1. RbCuScSe3 [P21/m]: r2SCAN+rVV10 Cu quadrupolar coupling constant CQ (absolute value) 25.1 MHz, Cu NQR frequency ν_NQR (highest line) 14.4 MHz, zz component of the Sc electric-field-gradient tensor in its principal axis system 1.07 ×10²¹ V/m², scandium electric field gradient (EFG) asymmetry parameter 0.70, Sc quadrupolar coupling constant CQ (absolute value) 5.72 MHz, Sc NQR frequency ν_NQR (highest line) 1.16 MHz
2. Sr5Pd2Ag2 [Cmce]: r²SCAN N_4d(EF) of Sr in states/(eV·Sr atom) 0.57, N_4d(EF) of Pd in states/(eV·Pd atom) 0.095, N_4d(EF) of Ag in states/(eV·Ag atom) 0.019
3. Ba3Sr2(BO3)3Cl [C2221], NM calculation: r²SCAN crystallographic density Dx 4.54 g/cm3, cohesive energy 6.13 eV per atom
4. (11-20)-oriented Ga3N2P surface [P3m1], d_slab = 5.1 Å: HSE12 E_vac − E_CBM 3.88 eV
5. GaCr2Te4 [Fd-3m]: r2SCAN+rVV10 tellurium electric field gradient (EFG) asymmetry parameter 0.00
6. CuCd(SeO3)2 [P21/c]: r²SCAN electron effective mass along the b axis 25 m_0
7. silver hexafluoroantimonate [Ia-3]: r²SCAN calculated direct gap Eg,dir with spin-orbit coupling included 2.11 eV
8. Zr2CoSb2 [F-43m]: r²SCAN calculated energy gap 0.00 eV
9. CH4O7P2Pu [P-1]: r2SCAN+rVV10 elastic tensor component C44 29.0 GPa, elastic tensor component C55 29.4 GPa, elastic tensor component C66 29.4 GPa, elastic tensor component C14 5.4 GPa, elastic tensor component C15 -6.1 GPa, elastic tensor component C16 -13.6 GPa
10. 1L-ZrS3 contacted by Td-MoTe2: r2SCAN+rVV10 with HSE06 band edges (remark: this method failed a lab check: a barrier's change between two contacts, against spectra) n-SBH 0.255 eV, p-SBH 1.769 eV
11. MgCd2ZnSe4 [I-4]: r2SCAN+rVV10 highest lattice vibrational frequency 314 cm^-1, highest LO phonon frequency at Γ 314 cm^-1, mean vibrational frequency 149 cm^-1, first-moment Debye temperature 286 K, largest phonon band gap 60 cm^-1, E_ZPE 27.7 meV per atom
12. SrHfP2 [I-42d]: HSE06 calculated lowest direct bandgap 2.06 eV, calculated Eg^SOC 1.71 eV
13. chalcopyrite lithium gallium telluride: r2SCAN+rVV10 n-type DOS effective mass 1.0 m_0, conduction-band effective DOS at room temperature 2.6e+19 per cm³, spacing of the two lowest CBs 0.00 eV, mh* 0.57 m_0, effective hole mass for density of states calculations 0.55 m_0, effective density of states in the valence band at room temperature 1e+19 per cm³
14. CsOH·2H2O [Pca21], (100) surface, ending in OH over H and OH: r²SCAN surface energy 0.29 J m⁻²
15. lead sulfide [Pnma], conduction electrons: r2SCAN+SOC (remark: The undoped crystal's own electrons and holes change the coefficient by 10 μV/K or more up to 10¹⁸ per cm³ at 900 K, and the second set's often at heavier doping and lower temperature too. Those values hang on the gap, and on giving electrons and holes the same relaxation time. r2SCAN usually makes a gap too narrow. HSE06 gives these bands a gap of 1.31 eV) thermopower at 600 K for a doping level of 1e+18 cm⁻³ -570 μV/K, thermopower at 600 K for a doping level of 1e+19 cm⁻³ -376 μV/K, thermopower at 600 K for a doping level of 1e+20 cm⁻³ -203 μV/K, thermopower at 600 K for a doping level of 1e+21 cm⁻³ -99 μV/K
16. CoICl [Pna21]: r2SCAN+U+rVV10 nearest-neighbour Co–Cl distance 2.29 Å, nearest-neighbour Co–I distance 2.60 Å